crystal, space group, case, functional, remark, net magnetic moment μ [μ_B/atom]
ReZnLi₄O₆, #5, -, r²SCAN, -, 0.0
CoZrHf₂, #62, -, r²SCAN, -, 0.0
AuCoCuSe₃, #14, -, r2SCAN+rVV10, the magnetic order is undecided, 0.0
ZnSb₂F₈, #12, -, r2SCAN+rVV10, -, 0.0
Sn₂CuAs₂, #166, -, rev-vdW-DF2, -, 0.0
RhCaTeO₆, #149, -, r²SCAN, -, 0.1
delafossite FeAgO₂, #166, -, HSE06, -, 1.2
PtPdFe, #65, -, r²SCAN, -, 1.3
Al₂ZrSc, #123, -, r²SCAN, -, 0.0
ScCs₃F₆, #128, -, r²SCAN, -, 0.0
Gd2CuO4, I4/mmm, -2.4% uniaxial strain along [100], r²SCAN, -, 2.0
Mg₂TiSnS₆O₂₄, #146, -, r2SCANh, -, 0.0
Th₂CAs, #166, -, r²SCAN, -, 0.0
PuAgLi₂Cl₆, #146, -, r2SCAN+U, -, 0.5
Ni₅CoFe₆, #10, at 6 GPa, r²SCAN, -, 1.8
Co7Pd, P-6m2, +1% biaxial strain in the (10-10) plane, TM, -, 1.5
WNaO₃, #12, -, r²SCAN, -, 0.0
FeCuCa₂O₃Se, #129, -, r²SCAN, -, 0.0
rock-salt CaSe, Fm-3m, -, r²SCAN, -, 0.0
Cu₄Pd₅Ni, #123, -, r²SCAN, -, 0.0
Al₂Fe, #70, -, r²SCAN, -, 0.5
ZnNi₆Zr, #187, -, HSE06, -, 0.2
HgTa₁₄Te₂Se₂, #115, -, r²SCAN, -, 0.0
Cr4IrRhSi2, P-4m2, -, GGA-PBEsol, doubtful, 0.3